Calculations on CuBe2O2F in P63/mmc with r2SCAN meta-GGA yield a total spin moment of 0.00 μB per formula unit. With GGA-PBE, we obtain for InZr2F9 in P321 a magnetic moment of 0.00 μB per formula unit. Calculations on CsI$_{3}$ in Pnma, No. 62 with GGA-PBE yield a magnetic moment of 0.00 μB per formula unit. With r2SCAN meta-GGA, we obtain for K4MgCrMo2O12 in P-3 a magnetic moment of 0.00 μB/formula unit. Calculations on YSeCl in Pnma with r2SCAN+D3 yield a total magnetic moment of 0.00 μB/formula unit. With GGA-PBEsol, we obtain for Ba2HgFeS4 in P4/mmm (remark: another spin order may be lower) a magnetic moment per formula unit of 3.20 μB. With GGA-PBEsol, we obtain for SnTiSb in Pnma, No. 62 a total spin moment per formula unit of 0.00 μB. With revPBE, we obtain for CrTlS$_{2}$ in R3m, No. 160 a magnetic moment of 2.83 μB per formula unit.